Calculated properties

DFT (r2SCAN) predicts that CaZn2Al5 (Immm) has an optical absorption per unit volume of a small spherical particle in water between 400 and 700 nm of 6.7 μm²/μm³ and an optical absorption per unit volume of a small spherical particle in water between 700 and 1350 nm of 3.3 μm²/μm³.
DFT (r2SCAN) predicts that Ba6NiBi2 (Amm2) has a theoretical density of 5.63 g/cm3, a decomposition energy ΔE_d (compound minus competing phases) of 122 meV per atom, an E_coh per atom of 2.94 eV atom⁻¹ and a density of states at the Fermi level of 0.25 per eV per atom.
DFT (r2SCAN) predicts that Ba8AgAu2 (C2/m) has a magnetization of 0.008 T and a Fermi-level spin polarization of 9 %.
hybrid DFT (HSE06) predicts that ScAuS2 (R3m) has a calculated direct band gap of 2.305 eV.
DFT (r2SCAN) predicts that Ti6TaIr5 (Cmmm) has a plasma frequency ω_p of 4.10 eV, a root-mean-square Fermi velocity of 4.63 ×10⁵ m/s, a ρ_0λ product of 14.1 ×10⁻¹⁶ Ω m², a plasma frequency along the direction where it is lowest of 3.21 eV, a Drude plasma energy (maximum over directions) of 5.39 eV and a ρ_0λ along the best axis of 8.12 ×10⁻¹⁶ Ω m².
PBEsol+SOC predicts that Fe6SnSi (P4/mmm) (spin polarisation off) has an average DOS within approximately ±0.2 eV of the Fermi level of 1.992 states/eV per atom and an energy difference E − E(FM start) of 213.9 meV per Fe atom.
r2SCAN+rVV10 predicts that the cubic aluminum phosphide (110)/tetragonal Ga2AsP (100) [zincblende (110)] interface (remark: not checked against measurements) has a valence band lineup (film measured from the substrate) of -0.96 eV and a conduction band lineup (film measured from the substrate) of -0.47 eV.
rSCAN predicts that CaIr2O6 (P-31m) (on the lattice of BaIr2O6) has a net spin moment of 0.44 μ_B/atom.
DFT (r2SCAN) predicts that Ba12Ga7O (R-3) has a magnetization of 0.014 T and a Fermi-level spin polarization of 31 %.
r2SCAN+U gives Sr2Pb2CuFeO6 (Pnc2) a density of states effective mass for electrons of 3.1 mₑ, a N_c at room temperature of 1.4e+20 cm^-3, a splitting between the lowest CB and the next like-spin CB of 0.00 eV, a hole effective mass m_h* of 0.70 mₑ, a hole density-of-states effective mass of 1.5 mₑ and an effective DOS N_v (T = 300 K) of 4.4e+19 cm^-3.
DFT (LDA) predicts that PbCdSSe (P63mc) (at the lattice parameters of HgCdSSe) has a softest optical mode frequency at q = 0 (negative if unstable) of -36.72 1/cm.
DFT (r2SCAN) gives Mg2SnTa2O8 (C2/c) a Sn 5s orbital occupancy per atom of 1.8, a band center ε_5s − E_VBM of occupied Sn states of -3.67 eV, a Sn 5p orbital occupancy per atom of 0.9, a band center ε_5p − E_VBM of occupied Sn states of -4.59 eV, a Ta 5d orbital occupancy per atom of 2.4 and a band center ε_5d − E_VBM of occupied Ta states of -4.96 eV.
SevenNet-l3i5 (machine-learned potential) predicts that Tb3Y2Ru2O12 (C2/m) has a Hill shear modulus of 60.55 GPa, an E_Hill of 161.1 GPa, a highest phonon frequency at q = 0 for the cell used in the calculation of 738.8 1/cm, a VRH Poisson's ratio of 0.331, a v_L (polycrystal) of 5.916 km s⁻¹ and an aggregate shear-wave velocity V_S of 2.977 km s⁻¹.
r2SCAN shifted to the HSE06 gap gives LaAgOS (P4bm) a zero-frequency electronic refractive index of 2.45, an ion-clamped dielectric constant of 6.02, an index of refraction at 589 nm of 2.60, a double refraction at long wavelengths of 0.014, a birefringence at 589 nm of 0.019 and a direct absorption onset at α = 1 μm⁻¹ of 2.76 eV.
DFT (r2SCAN) gives ZrCuSi2 (P4/nmm) a Cu NQCC (absolute value) of 3.62 MHz and a highest-frequency Cu NQR line of 1.81 MHz.
DFT (r2SCAN) gives CaAg(SO4)2 (P-1) an average QTAIM charge of Ag of 1.14 e, an average QTAIM charge of Ca of 1.70 e, an average QTAIM charge of S of 4.06 e and an average QTAIM charge of O of -1.37 e.